{"formula": "Ir3Co4Rh", "sg": "P4mm", "xc": "PBEsol", "cell volume [Å³]": 97.60, "number of formula units Z": 1}
{"formula": "AgBi2", "sg": "Cmcm, no. 63", "xc": "PET-OMat-S (machine-learned potential)", "cell volume (Z = 4) [Å³]": 353.8}
{"formula": "Ba2HfTaO6", "sg": "Fm-3m", "xc": "mBEEF", "cell volume (40 atoms) [Å³]": 561.2}
{"formula": "Bi2NiO6", "sg": "P4_2/mnm, no. 136", "xc": "r2SCAN+U", "cell volume [Å³]": 227.0, "number of atoms in the cell": 18}
{"formula": "stannous oxide", "sg": "Pca2_1, no. 29", "xc": "rev-vdW-DF2", "cell volume (Z = 4) [Å³]": 155.9}
{"formula": "HfGe2", "sg": "P6222", "xc": "PBEsol", "cell volume (9 atoms) [Å³]": 155.1}
{"formula": "InGaAsSb", "sg": "Pmm2, no. 25", "xc": "PBEsol", "cell volume (4 atoms) [Å³]": 113.2}
{"formula": "GdNi4Si2", "sg": "P42/mnm", "xc": "PBE+U", "cell volume [Å³]": 191.0, "number of atoms in the cell": 14}
{"formula": "ZnIn2S4", "sg": "C2", "xc": "PET-OMat-S (machine-learned potential)", "cell volume (Z = 2) [Å³]": 349.4}
{"formula": "Li2HfN2", "sg": "P-3m1, no. 164", "xc": "PW91", "cell volume (Z = 1) [Å³]": 51.04, "volume per atom [Å³]": 10.21}
{"formula": "PdCuBiSeS", "sg": "Cmc2_1, no. 36", "xc": "r2SCAN", "cell volume (20 atoms) [Å³]": 420.1, "volume per atom [Å³]": 21.00}
{"formula": "Pd3MgCu2", "sg": "P-3m1", "xc": "r2SCAN+D3(BJ)", "cell volume (6 atoms) [Å³]": 83.44}
{"formula": "lutetium orthotantalate", "sg": "Pnc2, no. 30", "xc": "r2SCAN+rVV10", "remark": "doubtful: it relaxed to a cell whose proportions differ from the given one's by over 8%", "cell volume [Å³]": 138.3, "number of formula units Z": 2}
{"formula": "rhombohedral tungsten disulphide", "xc": "rev-vdW-DF2", "cell volume (hexagonal axes) [Å³]": 162.1, "number of formula units Z": 3}
{"formula": "SrNbO2", "sg": "P-1", "xc": "r2SCAN", "cell volume [Å³]": 628.4, "number of formula units Z": 10, "volume per atom [Å³]": 15.71}
{"formula": "Cs2GeBrCl4I", "sg": "I4mm, no. 107", "xc": "r2SCAN", "cell volume [Å³]": 605.7, "number of formula units Z": 2, "volume per atom [Å³]": 33.65}